First-principles data

Compound  Symmetry  Theory  Result
TiReSn2S8  C2/m, no. 12  DFT-LDA  unit-cell volume (24 atoms) 503.4 Å³
kalsilite (KAlSiO4)  P63, no. 173  SevenNet-l3i5 (machine-learned potential)  unit-cell volume 209.9 Å³; number of atoms in the cell 14
LiCa2ZnN  P4/mmm, no. 123  DFT (r2SCAN)  unit-cell volume (Z = 1) 98.25 Å³
Rb2FeVO5  P21, no. 4  DFT (r2SCAN)  unit-cell volume 343.8 Å³; number of atoms in the cell 18; volume per atom 19.10 Å³
In2GaAs3  Imm2, no. 44  DFT (PBEsol)  unit-cell volume (Z = 2) 315.5 Å³
Cs2NaNbOF5  I4mm  SevenNet-0 (machine-learned potential)  unit-cell volume 363.6 Å³; number of formula units Z 2
NbRh  P4/mmm, no. 123  WC  unit-cell volume (2 atoms) 30.86 Å³; volume per atom 15.43 Å³
MoCu  P4/nmm, no. 129  PET-OMat-S (machine-learned potential)  unit-cell volume 56.29 Å³; number of atoms in the cell 4
LaCo5Ge3  Cmcm, no. 63  DFT (r2SCAN)  unit-cell volume (Z = 4) 544.3 Å³; volume per atom 15.12 Å³
KLiV2O6  C2/c, no. 15  DFT (r2SCAN)  unit-cell volume (40 atoms) 611.2 Å³
LaCu2Si2  I4/mmm, no. 139  PW91  unit-cell volume 173.0 Å³; number of atoms in the cell 10
Mn4NiIrAs  P4/mmm, no. 123  DFT (r2SCAN)  unit-cell volume (7 atoms) 104.7 Å³